## monoclinic Ba2AuGaN (space group P21/m, No. 11)
r²SCAN+rVV10 results
PDOS(EF) of barium 5d orbitals per eV per atom of Ba: 0.41
PDOS(EF) of gold 5d orbitals per eV per atom of Au: 0.049
PDOS(EF) of gallium 4s orbitals per eV per atom of Ga: 0.068
PDOS(EF) of gallium 4p orbitals per eV per atom of Ga: 0.39
PDOS(EF) of nitrogen 2p orbitals per eV per atom of N: 0.24

## trigonal NaCaYF6 (space group P3, No. 143), neutral interstitial fluorine, 27-site supercell
PBEsol results
total spin magnetic moment of the cell: 1 μ_B
maximum site-projected spin moment: 0.586 μ_B